1. hexagonal Pt3Fr5N3 (space group P-62m): r2SCAN+rVV10 electrons per atom (filled shells, Pt 5d) 8.5, band centre from the Fermi level (filled shells, Pt 5d) -3.77 eV, electrons per atom (filled shells, N 2p) 4.3, band centre from the Fermi level (filled shells, N 2p) -4.44 eV
2. hexagonal Al3Ir2Y (space group P6/mmm): DFT (r2SCAN) net spin moment (with spin-orbit coupling) 0.40 μB per formula unit
3. monoclinic indium tantalate, n-type carriers: r2SCAN with spin–orbit coupling Seebeck coefficient at 900 K (doping 1e+18 per cm³) -759 μV/K, Seebeck coefficient at 900 K (doping 1e+19 per cm³) -561 μV/K, Seebeck coefficient at 900 K (doping 1e+20 per cm³) -365 μV/K, Seebeck coefficient at 900 K (doping 1e+21 per cm³) -188 μV/K
4. orthorhombic PtLi2O2 (space group Immm): DFT (r2SCAN) magnetic moment 0.00 μB/atom
5. orthorhombic Zn2IrMgLa (space group Imm2): DFT (r2SCAN) colour CIELAB (L*) 79, colour CIELAB (a*) 5, colour CIELAB (b*) -3, colour CIELAB (C*) 6
6. Y2SeS2 (space group Immm): G0W0 from r2SCAN (with r2SCAN's spin-orbit coupling added) calculated least direct gap by G0W0 with spin-orbit coupling 3.64 eV, calculated excess of the least direct gap over the band gap by G0W0 with spin-orbit coupling 0.44 eV
7. orthorhombic UMgB2O7 (space group Pbcm), 300 K: DFT (r2SCAN) isochoric heat capacity 2.08 MJ/(m³ K)
8. tetragonal Al4SnRhSc (space group P4/mmm), under biaxial strain of -1% in the (100) plane: DFT (PBEsol) density of states within about 0.2 eV of the Fermi level 0.338 states/eV per atom, energy relative to the unstrained cell 2.536 meV/atom, mean in-plane stress, positive in tension -2.330 GPa
9. cubic SnSr6O8 (space group Fm-3m), O self-interstitial: r2SCAN with HSE06 band edges transition level above valence band (+1/0) 0.85 eV, transition level below conduction band (+1/0) 3.12 eV, transition level above valence band (0/-1) 2.71 eV, transition level below conduction band (0/-1) 1.25 eV, transition level above valence band (-1/-2) 3.25 eV, transition level below conduction band (-1/-2) 0.72 eV
10. rhombohedral AuCuRh2Sc4 (space group R-3m): DFT (r2SCAN) states at Fermi level with spin-orbit coupling 0.57 per eV per atom
11. tetragonal PtIr3Zr2Si4 (space group P-4m2): DFT (r2SCAN) electrons per atom (filled shells, Si 3p) 2.8, band centre from the Fermi level (filled shells, Si 3p) -4.71 eV
12. tetragonal BiCu2BaSb (space group P4/nmm): r2SCAN+rVV10 elastic constant (C11) 91.7 GPa, elastic constant (C12) 51.5 GPa, elastic constant (C13) 46.5 GPa, elastic constant (C33) 93.8 GPa, elastic constant (C44) 33.1 GPa, elastic constant (C66) 36.0 GPa
13. tetragonal Si3Ge(110) [diamond structure (100)] on a tetragonal SnO2(100) substrate: r2SCAN+rVV10 work of separation 1.99 J/m², shortest distance across 1.66 Å, interface dipole -1.23 eV
14. monoclinic Y6As2PS3 (space group C2/m): DFT (r2SCAN) plasma frequency 4.50 eV, rms Fermi velocity 7.56 ×10⁵ m/s, resistivity times mean free path 19.2 ×10⁻¹⁶ Ω m², lowest plasma frequency 4.22 eV, highest plasma frequency 4.87 eV, resistivity times mean free path along best axis 16.8 ×10⁻¹⁶ Ω m²
15. monoclinic Al4Y2Ba6O15 (space group P2/c): DFT (r2SCAN) mean Bader charge (Ba) 1.56 e, mean Bader charge (Y) 2.22 e, mean Bader charge (Al) 2.54 e, mean Bader charge (O) -1.60 e
16. hexagonal Ga2PdLa6 (space group P-62m): DFT (r2SCAN) plasma frequency 1.76 eV, rms Fermi velocity 2.46 ×10⁵ m/s, resistivity times mean free path 43.0 ×10⁻¹⁶ Ω m², lowest plasma frequency 1.71 eV, highest plasma frequency 1.79 eV, resistivity times mean free path along best axis 40.8 ×10⁻¹⁶ Ω m²